{"compound": "Ba1 Na2 O7 Ta2", "space_group": "I4/mmm, tetragonal", "system": "partner: Pd(001), face: (0 0 1)", "method": "DFT-r2SCAN", "work of adhesion Wad on Pd(001) (r2SCAN) [J m-2]": 0.53, "r2SCAN wetting ratio with Pd(001)": 0.15, "specific interfacial energy in contact with palladium (001) using the r2SCAN functional [J m-2]": 1.70}